According to DFT-PBEsol, MnPd4Pt [C2/m] has a unit cell volume of 173.4 Å³ and a number of formula units Z of 2.
According to DFT-PBEsol, MgKBN$_2$ [#119] has a unit cell volume of 181.9 Å³ and a number of formula units Z of 2.
At the optB86b-vdW level, ZnPtIrTa [#119] shows a unit cell volume (Z = 2) of 120.7 Å³ and a volume per atom of 15.09 Å³.
According to PET-OMAD-S (machine-learned potential), InSc$_5$N$_6$ [#65] has a unit cell volume of 273.3 Å³ and a number of formula units Z of 2.